Computed values

Calculations on tetragonal Ta3Te2 (I4/mmm) with r²SCAN+D4 yield an exfoliation energy of 23.2 meV/Å² and an exfoliation energy without the dispersion term of 8.62 meV/Å². With r²SCAN+rVV10, we obtain for monoclinic PO2 (P21/m) an exfoliation energy of 20.0 meV/Å², an exfoliation energy of 48 meV/atom, a layer ionisation energy of 7.39 eV and a layer electron affinity of 1.92 eV. With r²SCAN+rVV10, we obtain for monoclinic PdVTe4 (Cm) an exfoliation energy of 24.5 meV/Å², an exfoliation energy of 101 meV/atom, a layer states at Fermi level of 0.22 per eV per atom, a layer band overlap of 0.63 eV and a layer step in vacuum level of 0.11 eV. With r²SCAN+rVV10, we obtain for MnZrSe4 (P2/m) an exfoliation energy of 20.2 meV/Å², an exfoliation energy of 78 meV/atom, a layer work function of 5.50 eV, a layer thickness between outermost nuclei of 3.12 Å and a layer spacing in the crystal of 6.05 Å.